Computed values

| crystal | space group | theory | remark | result |
|---|---|---|---|---|
| rhombohedral Ti2Ru3Sb2 | R3m | r2SCAN | signs depend on the cell's orientation | piezoelectric stress coefficient e15 0.60 C/m²; piezoelectric stress coefficient e22 1.01 C/m²; piezoelectric stress coefficient e31 0.19 C/m²; piezoelectric stress coefficient e33 -0.78 C/m² |
| Sr2La2O5 | Cmcm | DD-r²SCANH with spin-orbit coupling | - | offset of the lowest direct gap above the band gap computed with DD-r²SCANH 0.09 eV |
| orthorhombic Y2NiGe4 | Amm2 | r2SCAN | - | absorptive part of the interband relative permittivity at 0.5 eV 44; absorptive part of the interband relative permittivity at 0.75 eV 29; absorptive part of the interband relative permittivity at 1 eV 23; absorptive part of the interband relative permittivity at 1.25 eV 19; absorptive part of the interband relative permittivity at 1.5 eV 19; absorptive part of the interband relative permittivity at 2 eV 20 |
| rhombohedral K7NaSn8O12 | R32 | HSE06 | - | calculated electronic band gap 1.92 eV |